First-principles data

Hf3NbCN3 (Pm-3m) by DFT (r2SCAN) → average volume per atom 11.5 Å^3/atom
K2Na3AuO4 (C2/m) by DFT (r2SCAN) → average volume per atom 16.5 Å^3/atom
Tl2CmP2S7 (C2/m) by r2SCAN+rVV10 shifted to the HSE06 gap → n(589 nm) at 18° from the a axis 2.46, refractive index along the b axis at 589 nm 2.58, principal index of refraction at λ = 589 nm with vibration direction 37° from c 2.60
ordered Mg<sub>0.75</sub>Hg<sub>0.25</sub>Se (P-43m) by r2SCAN+rVV10 shifted to the HSE06 gap → α<sub>dir</sub>(589 nm) 0.00 per μm, limiting efficiency of a 0.5-micrometre-thick solar cell based on the direct absorption spectrum 15.1 %
W-Ni compound WNi<sub>2</sub> (Immm) by hybrid DFT (HSE06) → incompressibility 279 GPa
stannite Ag<sub>2</sub>CdSnSe<sub>4</sub> by DFT (r2SCAN) → lowest zone-center optical phonon frequency (negative if imaginary) 27.38 1/cm
Sr5Nb5O16 (Pmn21) by DFT (r2SCAN) → formation energy -3.09 eV atom⁻¹
LaBiO<sub>2</sub>I<sub>2</sub> (P4mm) by PBEsol+D3(BJ) (remark: doubtful: it relaxed to a cell whose proportions differ from the given one's by over 8%) → theoretical energy band gap 1.70 eV